Computed values

When monoclinic CeNa3Np2Se6 (C2/m) is calculated with r2SCAN+rVV10, the cell volume (24 atoms) is 645.6 Å³.

When NaTlF2 (Pbcm) is calculated with r2SCAN, the unit cell volume (16 atoms) is 281.4 Å³ and the volume per atom is 17.59 Å³.